First-principles data

- FeRhS4 [P2_1/c, no. 14]: PBEsol+DMFT at 600 K with a fixed double counting, paramagnetic energy gap from paramagnetic DMFT 0.0 eV, DMFT mass enhancement 1.3, Sommerfeld constant per formula unit calculated within DMFT 19.3 mJ/(mol K²), max. local √⟨m_z²⟩ (DMFT) 1.59 μ_B, largest dynamically screened local magnetic moment along a single axis in the paramagnetic phase (DMFT) 0.4 μ_B